Calculated properties

## Na2AuAs (space group Cmcm)
r²SCAN results
absolute value of the nuclear quadrupole coupling constant of arsenic: 69.4 MHz
As NQR frequency ν_NQR (highest line): 34.8 MHz

## CoO2 (space group Pnnm, No. 58)
r2SCAN+U results
absolute value of the nuclear quadrupole coupling constant of oxygen: 1.71 MHz
O NQR frequency ν_NQR (highest line): 0.510 MHz

## KBa2LaF8 (space group I-4m2)
r²SCAN results
absolute value of the nuclear quadrupole coupling constant of lanthanum: 2.83 MHz
La NQR frequency ν_NQR (highest line): 0.606 MHz
fluorine electric field gradient (Vzz): 1.56 ×10²¹ V/m²
F-site field-gradient asymmetry parameter: 0.34

## MnPd3Sn4Sr2 (space group P-4m2, No. 115)
r²SCAN results
absolute value of the nuclear quadrupole coupling constant of manganese: 4.28 MHz
Mn NQR frequency ν_NQR (highest line): 1.28 MHz

## BiInSe5Sn2 (space group Cmc2_1, No. 36)
r2SCAN+rVV10 results
absolute value of the nuclear quadrupole coupling constant of indium: 122 MHz
In NQR frequency ν_NQR (highest line): 18.9 MHz

## Ga4ScZr (space group Imm2, No. 44)
r²SCAN results
absolute value of the nuclear quadrupole coupling constant of zirconium: 16.3 MHz
Zr NQR frequency ν_NQR (highest line): 4.79 MHz

## NiIrCu2 (space group C2/m)
r²SCAN results
absolute value of the nuclear quadrupole coupling constant of copper: 8.03 MHz
Cu NQR frequency ν_NQR (highest line): 4.42 MHz

## AuBiS2 (space group P2/c, No. 13)
r2SCAN+rVV10 results
absolute value of the nuclear quadrupole coupling constant of sulfur: 8.00 MHz
S NQR frequency ν_NQR (highest line): 4.33 MHz

## K2S6UZr (space group P2_1/c, No. 14)
r2SCAN+rVV10 results
absolute value of the nuclear quadrupole coupling constant of zirconium: 0.569 MHz
Zr NQR frequency ν_NQR (highest line): 0.157 MHz

## Ce3ON2 (space group Immm)
r²SCAN results
absolute value of the nuclear quadrupole coupling constant of nitrogen: 0.052 MHz
N NQR frequency ν_NQR (highest line): 0.049 MHz

## ordered Na1.5Li0.5RuO3 (space group C2/m, No. 12)
r²SCAN results
absolute value of the nuclear quadrupole coupling constant of ruthenium: 111 MHz
Ru NQR frequency ν_NQR (highest line): 33.4 MHz

## Ca2InIrO6 (space group P2_1/c, No. 14)
r²SCAN results
absolute value of the nuclear quadrupole coupling constant of indium: 123 MHz
In NQR frequency ν_NQR (highest line): 19.7 MHz

## CsCuNpS3 (space group Cmcm, No. 63)
r2SCAN+rVV10 results
absolute value of the nuclear quadrupole coupling constant of copper: 4.26 MHz
Cu NQR frequency ν_NQR (highest line): 2.14 MHz

## HfCoRu2B (space group P4/mmm)
r²SCAN results
absolute value of the nuclear quadrupole coupling constant of cobalt: 43.4 MHz
Co NQR frequency ν_NQR (highest line): 9.30 MHz
ruthenium electric field gradient (Vzz): -8.22 ×10²¹ V/m²
Ru-site field-gradient asymmetry parameter: 0.96
absolute value of the nuclear quadrupole coupling constant of ruthenium: 91.4 MHz
Ru NQR frequency ν_NQR (highest line): 24.3 MHz

## La2MnO6Sn (space group R-3, No. 148)
r2SCAN+U results
absolute value of the nuclear quadrupole coupling constant of oxygen: 2.84 MHz
O NQR frequency ν_NQR (highest line): 0.816 MHz

## SrPdSnSb (space group Cmcm)
r2SCAN+rVV10 results
absolute value of the nuclear quadrupole coupling constant of palladium: 20.2 MHz
Pd NQR frequency ν_NQR (highest line): 5.83 MHz
tin electric field gradient (Vzz): -14.3 ×10²¹ V/m²
Sn-site field-gradient asymmetry parameter: 0.04
antimony electric field gradient (Vzz): 27.2 ×10²¹ V/m²
Sb-site field-gradient asymmetry parameter: 0.84

## CoFeGeZn (space group I-4m2, No. 119)
r²SCAN results
absolute value of the nuclear quadrupole coupling constant of germanium: 15.0 MHz
Ge NQR frequency ν_NQR (highest line): 2.50 MHz

## ordered Mg0.5Zn0.5O (space group Pmc2_1, No. 26)
r²SCAN results
absolute value of the nuclear quadrupole coupling constant of zinc: 2.42 MHz
Zn NQR frequency ν_NQR (highest line): 0.691 MHz

## Mg2Pd9Sb (space group P4/mmm)
r²SCAN results
absolute value of the nuclear quadrupole coupling constant of antimony: 11.0 MHz
Sb NQR frequency ν_NQR (highest line): 3.31 MHz

## InRb3Sb2 (space group Ibam, No. 72)
r2SCAN+rVV10 results
absolute value of the nuclear quadrupole coupling constant of antimony: 336 MHz
Sb NQR frequency ν_NQR (highest line): 100 MHz

## KMgSb (space group P4/nmm, No. 129)
r2SCAN+rVV10 results
absolute value of the nuclear quadrupole coupling constant of magnesium: 1.13 MHz
Mg NQR frequency ν_NQR (highest line): 0.338 MHz
antimony electric field gradient (Vzz): 1.37 ×10²¹ V/m²
Sb-site field-gradient asymmetry parameter: 0.00
absolute value of the nuclear quadrupole coupling constant of antimony: 18.0 MHz
Sb NQR frequency ν_NQR (highest line): 5.41 MHz

## As2LaLi2Na (space group P-3m1, No. 164)
r²SCAN results
absolute value of the nuclear quadrupole coupling constant of lithium: 0.059 MHz
Li NQR frequency ν_NQR (highest line): 0.030 MHz
lanthanum electric field gradient (Vzz): 0.20 ×10²¹ V/m²
La-site field-gradient asymmetry parameter: 0.00
absolute value of the nuclear quadrupole coupling constant of lanthanum: 0.995 MHz
La NQR frequency ν_NQR (highest line): 0.213 MHz

## Cr2RhRu (space group Pmmn, No. 59)
r²SCAN results
absolute value of the nuclear quadrupole coupling constant of ruthenium: 24.4 MHz
Ru NQR frequency ν_NQR (highest line): 6.73 MHz
rhodium electric field gradient (Vzz): -2.86 ×10²¹ V/m²
Rh-site field-gradient asymmetry parameter: 0.38

## Cl6CsK2Na3 (space group C2/m, No. 12)
r2SCAN+rVV10 results
absolute value of the nuclear quadrupole coupling constant of potassium: 2.16 MHz
K NQR frequency ν_NQR (highest line): 1.10 MHz